Formula  Symmetry  Functional  Formation energy [eV/atom]
C$_{11}$H$_{14}$N$_{4}$O$_{9}$Zn  P-1  r²SCAN+rVV10  -0.62
niobium palladium sulfide NbPdS$_{2}$  R-3m  PET-OMat-S (machine-learned potential)  -0.70
Li-Ba-Cd-Bi compound Li$_{3}$Ba$_{2}$CdBi$_{4}$  P-4m2  r²SCAN+rVV10  -0.81
K-Cd-Zn-Sn compound K$_{4}$CdZnSn$_{2}$  C2/m  MACE-MPA-0 (machine-learned potential)  -0.19